Compound & Symmetry & Method & Result \\
\hline
C15 NbCr2 & Fd-3m, No. 227 & revTPSS & volume of the conventional unit cell (Z = 8) 324.0 Å³ \\
alpha-silver gallium oxide & - & HSE06 & volume of the conventional unit cell (hexagonal axes, 12 atoms) 145.0 Å³ \\
trigonal Ge2SbAlTe5 & P3m1, No. 156 & LDA & volume of the conventional unit cell 244.6 Å³; number of atoms in the cell 9 \\
rhombohedral Fr2TlCl3 & R-3c, No. 167 & r²SCAN+rVV10 & volume of the conventional unit cell (hexagonal axes) 1408 Å³; number of formula units Z 6 \\